crystal	space group	case	functional	result
Li1 Pa1 Se2	#166	-	r²SCAN	E_above_hull 38 meV atom⁻¹; cohesive energy per atom 4.75 eV/atom; density of states at the Fermi level 0.47 per eV per atom; bare linear specific-heat coefficient γb 4.44 mJ/(mol K²); ρ_calc 7.11 g/cc; formation energy per atom including spin-orbit coupling -1.493 eV/atom
Ni1 Ta2	#139	-	PBEsol+DMFT	electronic heat capacity coefficient 7.566 mJ/(mol K²)
Au2 Zn3	#43	-	r²SCAN	E_above_hull 36 meV atom⁻¹; cohesive energy per atom 2.43 eV/atom; density of states at the Fermi level 0.22 per eV per atom; bare linear specific-heat coefficient γb 2.60 mJ/(mol K²); ρ_calc 12.74 g/cc; formation energy per atom including spin-orbit coupling -0.184 eV/atom
Ge1 Nb2 Si1 Y2	#99	-	r²SCAN	E_above_hull 13 meV atom⁻¹; cohesive energy per atom 5.68 eV/atom; density of states at the Fermi level 0.33 per eV per atom; bare linear specific-heat coefficient γb 4.74 mJ/(mol K²); ρ_calc 6.11 g/cc
Fe1 Mn3 Si4 Y2	#115	-	r²SCAN	E_above_hull 0.0 meV atom⁻¹; cohesive energy per atom 4.75 eV/atom; density of states at the Fermi level 0.56 per eV per atom; bare linear specific-heat coefficient γb 13.2 mJ/(mol K²); ρ_calc 5.19 g/cc
Ag1 Au2	#71	-	GGA-PBEsol	lowest zone-center optical phonon frequency (negative if imaginary) 70.92 1/cm; mean linear expansion coefficient α at 300 K 14.83 ppm/°C; Gruneisen gamma at 300 K 2.864; heat capacity at 300 K under constant pressure 76.62 J/(mol K); absolute entropy at 298.15 K 136.17 J/(mol K)
Co1 Pt2 Rh1 (11-20) surface	#166	5.4 Å thin film	PBEsol+DMFT	electronic heat capacity coefficient 70.44 mJ/(mol K²)
NbNi2TeSe2	P21/m	-	r2SCAN+rVV10	E_above_hull 46 meV atom⁻¹; cohesive energy per atom 4.63 eV/atom; density of states at the Fermi level 0.58 per eV per atom; bare linear specific-heat coefficient γb 8.22 mJ/(mol K²); ρ_calc 6.82 g/cc; formation energy per atom including spin-orbit coupling -0.546 eV/atom